{"compound": "Ba2RuZnO6", "space_group": "Fm-3m", "method": "PBEsol+SOC", "remark": "not the ground state", "net moment per formula unit [μB]": 1.97}
{"compound": "LaBiOSe2", "space_group": "P4/nmm", "method": "rev-vdW-DF2", "net moment per formula unit [μB]": 0.00}